formula; space group; system; method; remark; result
PtNi5; P-6m2; +1.5% biaxial strain in the (0001) plane, other dimensions held; HSE06; doubtful; lowest q = 0 optical phonon frequency ν_opt (minus sign if imaginary) 43.49 1/cm
szmikite (MnSO4·H2O); -; -; r²SCAN with spin–orbit coupling; -; E_MAE 0.011 meV per magnetic atom